{"formula": "Ru4Al3B2", "sg": "P4/mmm", "case": "dilute Fe solute", "xc": "r²SCAN", "remark": "it replaces Al; with a chemical potential of -1.45 eV for the replaced atom", "solution energy E_sol (elemental solute reference) [eV]": -0.12}
{"formula": "PtGe2", "sg": "Pnnm", "case": "isolated Ga solute atom", "xc": "r²SCAN", "remark": "it replaces Ge; with a chemical potential of 0.0 eV for the replaced atom", "solution energy E_sol (elemental solute reference) [eV]": -0.06}